## orthorhombic SnNiLa$_{2}$ (space group Pnma, orthorhombic)
r2SCAN meta-GGA results
unscreened free-carrier plasma energy ħω_p: 1.42 eV
smallest eigenvalue of the unscreened plasma frequency tensor: 1.26 eV
lowest plasmon energy ħω_pl: 12.32 eV
opaque-surface solar absorptance α$_{sol}$: 48 %
visible transmittance T$_{vis}$ at a film thickness of 10 nm: 28 %
hyperbolic bandwidth: 0.00 eV

## cubic Ni$_{4}$ScLu (space group F$\bar{4}$3m, cubic)
r2SCAN meta-GGA results
unscreened free-carrier plasma energy ħω_p: 3.34 eV
lowest plasmon energy ħω_pl: 9.84 eV
localised surface plasmon Q factor (−ε$_{1}$/ε$_{2}$) for 633 nm light: 0.62
opaque-surface solar absorptance α$_{sol}$: 36 %
visible transmittance T$_{vis}$ at a film thickness of 10 nm: 23 %
mean imaginary part of the interband dielectric function from 800 to 2500 nm: 53

## orthorhombic Np$_{2}$ClF$_{6}$ (space group Immm, orthorhombic)
r2SCAN+U results
unscreened free-carrier plasma energy ħω_p: 0.53 eV
smallest eigenvalue of the unscreened plasma frequency tensor: 0.15 eV
lowest plasmon energy ħω_pl: 0.84 eV
width of the transparency window above the plasmon: 3.24 eV
opaque-surface solar absorptance α$_{sol}$: 91 %
visible transmittance T$_{vis}$ at a film thickness of 10 nm: 97 %

## cubic RhNiTiHf (space group F$\bar{4}$3m, cubic)
r2SCAN meta-GGA results
unscreened free-carrier plasma energy ħω_p: 5.37 eV
lowest plasmon energy ħω_pl: 13.98 eV
localised surface plasmon Q factor (−ε$_{1}$/ε$_{2}$) for 633 nm light: 0.07
opaque-surface solar absorptance α$_{sol}$: 40 %
visible transmittance T$_{vis}$ at a film thickness of 10 nm: 44 %
mean imaginary part of the interband dielectric function from 800 to 2500 nm: 30

## tetragonal RhScLaSi$_{2}$ (space group I$\bar{4}$m2, tetragonal)
r2SCAN meta-GGA results
unscreened free-carrier plasma energy ħω_p: 3.03 eV
smallest eigenvalue of the unscreened plasma frequency tensor: 2.64 eV
lowest plasmon energy ħω_pl: 15.15 eV
opaque-surface solar absorptance α$_{sol}$: 50 %
visible transmittance T$_{vis}$ at a film thickness of 10 nm: 20 %
hyperbolic bandwidth: 0.00 eV

## cubic SnPdIrMg (space group F$\bar{4}$3m, cubic)
r2SCAN meta-GGA results
unscreened free-carrier plasma energy ħω_p: 6.47 eV
lowest plasmon energy ħω_pl: 17.89 eV
localised surface plasmon Q factor (−ε$_{1}$/ε$_{2}$) for 633 nm light: 0.36
opaque-surface solar absorptance α$_{sol}$: 36 %
visible transmittance T$_{vis}$ at a film thickness of 10 nm: 45 %
mean imaginary part of the interband dielectric function from 800 to 2500 nm: 19

## Hf4AgAuN2 (space group Amm2)
r2SCAN meta-GGA results
unscreened free-carrier plasma energy ħω_p: 3.26 eV
smallest eigenvalue of the unscreened plasma frequency tensor: 2.56 eV
lowest plasmon energy ħω_pl: 15.23 eV
localised surface plasmon Q factor (−ε$_{1}$/ε$_{2}$) for 633 nm light: 0.01
opaque-surface solar absorptance α$_{sol}$: 45 %
visible transmittance T$_{vis}$ at a film thickness of 10 nm: 23 %

## tetragonal CuPd$_{6}$Ta (space group P4/mmm, tetragonal)
r2SCAN meta-GGA results
unscreened free-carrier plasma energy ħω_p: 4.39 eV
smallest eigenvalue of the unscreened plasma frequency tensor: 3.37 eV
lowest plasmon energy ħω_pl: 22.17 eV
opaque-surface solar absorptance α$_{sol}$: 39 %
visible transmittance T$_{vis}$ at a film thickness of 10 nm: 11 %
hyperbolic bandwidth: 0.00 eV

## monoclinic RhHf$_{2}$As (space group P2$_{1}$/m, monoclinic)
r2SCAN meta-GGA results
unscreened free-carrier plasma energy ħω_p: 3.59 eV
smallest eigenvalue of the unscreened plasma frequency tensor: 3.14 eV
lowest plasmon energy ħω_pl: 18.04 eV
opaque-surface solar absorptance α$_{sol}$: 49 %
visible transmittance T$_{vis}$ at a film thickness of 10 nm: 29 %
hyperbolic bandwidth: 0.00 eV

## CaAgSn3 (space group Cmmm)
r2SCAN meta-GGA results
unscreened free-carrier plasma energy ħω_p: 4.54 eV
smallest eigenvalue of the unscreened plasma frequency tensor: 2.66 eV
lowest plasmon energy ħω_pl: 12.33 eV
localised surface plasmon Q factor (−ε$_{1}$/ε$_{2}$) for 633 nm light: 0.31
opaque-surface solar absorptance α$_{sol}$: 34 %
visible transmittance T$_{vis}$ at a film thickness of 10 nm: 24 %

## Pd3PtB2 (space group Pm)
r2SCAN meta-GGA results
unscreened free-carrier plasma energy ħω_p: 5.62 eV
smallest eigenvalue of the unscreened plasma frequency tensor: 4.10 eV
lowest plasmon energy ħω_pl: 20.32 eV
opaque-surface solar absorptance α$_{sol}$: 46 %
visible transmittance T$_{vis}$ at a film thickness of 10 nm: 30 %
hyperbolic bandwidth: 0.40 eV

## orthorhombic Al$_{2}$Au$_{5}$Y (space group Immm, orthorhombic)
r2SCAN meta-GGA results
unscreened free-carrier plasma energy ħω_p: 5.23 eV
smallest eigenvalue of the unscreened plasma frequency tensor: 4.34 eV
lowest plasmon energy ħω_pl: 10.63 eV
localised surface plasmon Q factor (−ε$_{1}$/ε$_{2}$) for 633 nm light: 0.97
opaque-surface solar absorptance α$_{sol}$: 31 %
visible transmittance T$_{vis}$ at a film thickness of 10 nm: 32 %

## ThPt2Si2 (space group P4/nmm)
r2SCAN meta-GGA results
unscreened free-carrier plasma energy ħω_p: 4.09 eV
smallest eigenvalue of the unscreened plasma frequency tensor: 2.35 eV
lowest plasmon energy ħω_pl: 17.76 eV
opaque-surface solar absorptance α$_{sol}$: 49 %
visible transmittance T$_{vis}$ at a film thickness of 10 nm: 27 %
hyperbolic bandwidth: 0.00 eV

## monoclinic Cu$_{2}$BS$_{3}$ (space group Cc, monoclinic)
r2SCAN meta-GGA results
unscreened free-carrier plasma energy ħω_p: 2.25 eV
smallest eigenvalue of the unscreened plasma frequency tensor: 1.88 eV
opaque-surface solar absorptance α$_{sol}$: 68 %
visible transmittance T$_{vis}$ at a film thickness of 10 nm: 87 %
hyperbolic bandwidth: 0.00 eV
mean imaginary part of the interband dielectric function from 800 to 2500 nm: 10

## orthorhombic Al$_{5}$AuPtBa (space group Imm2, orthorhombic)
r2SCAN meta-GGA results
unscreened free-carrier plasma energy ħω_p: 4.88 eV
smallest eigenvalue of the unscreened plasma frequency tensor: 4.29 eV
lowest plasmon energy ħω_pl: 13.06 eV
opaque-surface solar absorptance α$_{sol}$: 42 %
visible transmittance T$_{vis}$ at a film thickness of 10 nm: 22 %
hyperbolic bandwidth: 0.00 eV

## cubic Al$_{2}$Ni$_{6}$Tb$_{3}$ (space group Im$\bar{3}$m, cubic)
r2SCAN meta-GGA results
unscreened free-carrier plasma energy ħω_p: 2.27 eV
lowest plasmon energy ħω_pl: 14.03 eV
localised surface plasmon Q factor (−ε$_{1}$/ε$_{2}$) for 633 nm light: 0.49
opaque-surface solar absorptance α$_{sol}$: 39 %
visible transmittance T$_{vis}$ at a film thickness of 10 nm: 22 %
mean imaginary part of the interband dielectric function from 800 to 2500 nm: 45

## tetragonal MgCaBa$_{2}$ (space group P4mm, tetragonal)
r2SCAN meta-GGA results
unscreened free-carrier plasma energy ħω_p: 2.28 eV
smallest eigenvalue of the unscreened plasma frequency tensor: 1.33 eV
lowest plasmon energy ħω_pl: 7.71 eV
localised surface plasmon Q factor (−ε$_{1}$/ε$_{2}$) for 633 nm light: 0.84
opaque-surface solar absorptance α$_{sol}$: 41 %
visible transmittance T$_{vis}$ at a film thickness of 10 nm: 49 %

## tetragonal GaNi$_{3}$Ca$_{2}$As$_{4}$ (space group P$\bar{4}$m2, tetragonal)
r2SCAN meta-GGA results
unscreened free-carrier plasma energy ħω_p: 3.16 eV
smallest eigenvalue of the unscreened plasma frequency tensor: 2.01 eV
lowest plasmon energy ħω_pl: 16.51 eV
opaque-surface solar absorptance α$_{sol}$: 47 %
visible transmittance T$_{vis}$ at a film thickness of 10 nm: 40 %
hyperbolic bandwidth: 0.00 eV

## Y2PtAu3Ga4 (space group P-4m2)
r2SCAN meta-GGA results
unscreened free-carrier plasma energy ħω_p: 5.25 eV
smallest eigenvalue of the unscreened plasma frequency tensor: 4.37 eV
lowest plasmon energy ħω_pl: 13.47 eV
localised surface plasmon Q factor (−ε$_{1}$/ε$_{2}$) for 633 nm light: 0.46
opaque-surface solar absorptance α$_{sol}$: 36 %
visible transmittance T$_{vis}$ at a film thickness of 10 nm: 33 %

## tetragonal Sn$_{8}$AgCa$_{2}$ (space group P4/mmm, tetragonal)
r2SCAN meta-GGA results
unscreened free-carrier plasma energy ħω_p: 5.44 eV
smallest eigenvalue of the unscreened plasma frequency tensor: 4.98 eV
lowest plasmon energy ħω_pl: 12.98 eV
localised surface plasmon Q factor (−ε$_{1}$/ε$_{2}$) for 633 nm light: 1.4
opaque-surface solar absorptance α$_{sol}$: 19 %
visible transmittance T$_{vis}$ at a film thickness of 10 nm: 20 %

## orthorhombic In$_{3}$Au$_{4}$Ge (space group Pmm2, orthorhombic)
r2SCAN meta-GGA results
unscreened free-carrier plasma energy ħω_p: 6.15 eV
smallest eigenvalue of the unscreened plasma frequency tensor: 5.06 eV
lowest plasmon energy ħω_pl: 11.72 eV
localised surface plasmon Q factor (−ε$_{1}$/ε$_{2}$) for 633 nm light: 1.1
opaque-surface solar absorptance α$_{sol}$: 20 %
visible transmittance T$_{vis}$ at a film thickness of 10 nm: 17 %

## La4In (space group I4/m)
r2SCAN meta-GGA results
unscreened free-carrier plasma energy ħω_p: 3.27 eV
smallest eigenvalue of the unscreened plasma frequency tensor: 2.93 eV
lowest plasmon energy ħω_pl: 10.25 eV
localised surface plasmon Q factor (−ε$_{1}$/ε$_{2}$) for 633 nm light: 0.52
opaque-surface solar absorptance α$_{sol}$: 31 %
visible transmittance T$_{vis}$ at a film thickness of 10 nm: 18 %

## tetragonal Bi$_{4}$Au$_{3}$MgBa$_{2}$ (space group P$\bar{4}$m2, tetragonal)
r2SCAN+rVV10 results
unscreened free-carrier plasma energy ħω_p: 3.58 eV
smallest eigenvalue of the unscreened plasma frequency tensor: 0.84 eV
lowest plasmon energy ħω_pl: 11.10 eV
opaque-surface solar absorptance α$_{sol}$: 49 %
visible transmittance T$_{vis}$ at a film thickness of 10 nm: 26 %
hyperbolic bandwidth: 0.07 eV

## cubic ZnPdTiMg (space group F$\bar{4}$3m, cubic)
r2SCAN meta-GGA results
unscreened free-carrier plasma energy ħω_p: 3.49 eV
lowest plasmon energy ħω_pl: 13.17 eV
localised surface plasmon Q factor (−ε$_{1}$/ε$_{2}$) for 633 nm light: 0.14
opaque-surface solar absorptance α$_{sol}$: 43 %
visible transmittance T$_{vis}$ at a film thickness of 10 nm: 33 %
mean imaginary part of the interband dielectric function from 800 to 2500 nm: 45